DFT results

r2SCAN+rVV10 run on ordered HfS1.25Te0.75 (space group P3m1, No. 156) finished: lowest zone-center optical phonon frequency (negative if imaginary) = 12.14 cm⁻¹
r2SCAN+rVV10 run on CuAlGeTe4 (space group I-4) finished: Cu-site Vzz = 0.75 ×10²¹ V/m², (Vxx − Vyy)/Vzz at the Cu site = 0.00, magnitude of CQ(Cu) = 4.01 MHz, position of the highest-frequency peak in the copper NQR spectrum = 2.00 MHz, Al-site Vzz = 0.24 ×10²¹ V/m², (Vxx − Vyy)/Vzz at the Al site = 0.00
DFT-LDA run on ZrRhSb (space group F-43m, No. 216), (110)-plane biaxial strain: +0.5% finished: computed E_gap = 1.1 eV
r2SCAN meta-GGA run on Mg2NiAl3 (space group P6_3/mmc, No. 194) finished: (Vxx − Vyy)/Vzz at the Al site = 0.36, magnitude of CQ(Al) = 5.21 MHz, position of the highest-frequency peak in the aluminum NQR spectrum = 1.52 MHz
r2SCAN+U run on MgFe2PdO6 (space group R3, No. 146), at a temperature of 300 K finished: lattice thermal conductivity (κl) along [100] = 13 W/m-K, κph ∥ b = 13 W/m-K, lattice thermal conductivity along the c axis = 15 W/m-K
r2SCAN+rVV10 run on Si2N2O (010) on top of Au (111) (remark: an idealized interface; this method failed its lab check) finished: ion-relaxed inverse interfacial capacitance Ci⁻¹ = -1.7 m²/F, interface contribution to EOT (relaxed ions) = -0.6 angstrom
r2SCAN + SOC run on YZrF7 (space group P2_1, No. 4), conduction electrons finished: S (300 K, doping 1e+18 cm⁻³) = -681 μV K⁻¹, S (300 K, doping 1e+19 cm⁻³) = -483 μV K⁻¹, S (300 K, doping 1e+20 cm⁻³) = -288 μV K⁻¹, S (300 K, doping 1e+21 cm⁻³) = -110 μV K⁻¹
r2SCAN+rVV10 run on bilayer with In2Se3-oct on top of MoTe2 (remark: unreliable, as it has next to no gap) finished: interlayer binding energy = 15.8 meV/Å^2, interlayer separation = 3.65 angstrom, dipole-induced potential step at the interface = 0.562 eV
r2SCAN+rVV10 run on In2Sn3F8 (space group C2/c) finished: electron m* at 20° relative to the c axis = 0.69 m_0, electron effective mass me* along the b direction = 0.80 m_0, me* (20° from a*) = 0.97 m_0
GGA-PBEsol run on TiFe2Pb (space group Fm-3m) (remark: without LO-TO splitting) finished: top zone-centre optical mode = 248 cm⁻¹
r2SCAN meta-GGA run on Tb2Al (space group Pnma, No. 62) finished: volume per atom = 27 Å^3/atom
r2SCAN+rVV10 run on Cu2CdSiTe2Se2 (space group Fmm2, No. 42) finished: elastic stiffness constant C44 = 32.7 GPa, elastic stiffness constant C55 = 32.8 GPa, elastic stiffness constant C66 = 15.3 GPa